Calculated properties

With DFT (r2SCAN), we obtain for cooperite (platinum(II) sulfide) a band gap's slope at 300 K (by vibrations at a fixed lattice) of -0.19 meV/K, a band gap's zero point shift (by vibrations at a fixed lattice) of -29 meV and a band gap's shift at 300 K (by vibrations at a fixed lattice) of -72 meV. Calculations on antifluorite sodium selenide with DFT (r2SCAN) yield a band gap's slope at 300 K (by thermal expansion) of -0.26 meV/K, a band gap's zero point shift (by thermal expansion) of -29 meV and a band gap's shift at 300 K (by thermal expansion) of -87 meV.